| Formula | Symmetry | Functional | Result |
|---|---|---|---|
| Mg5Pd2Pt | Pbam, orthorhombic | r2SCAN | nearest-neighbour bond length d(Mg–Pt) 2.64 angstrom; nearest-neighbour bond length d(Mg–Pd) 2.74 angstrom |
| CaRh2PdGa4 | R-3m, rhombohedral | r2SCAN | atomic volume 17.1 A^3/atom |